We ran MS0 on Zr3ScGe2 in P-4m2, No. 115 and found that its unit cell volume is 119.6 Å³ and its number of atoms in the cell is 6.